Simulation summary

formula & symmetry & case & theory & relative energy vs. the Cm ordering with 75% heteroatomic pairs [meV/atom] \\
\hline
GeSiO$_4$ & Cm, #8 & Cm-ordered, unlike-pair fraction 50% & MACE-MPA-0 (machine-learned potential) & -0.447 \\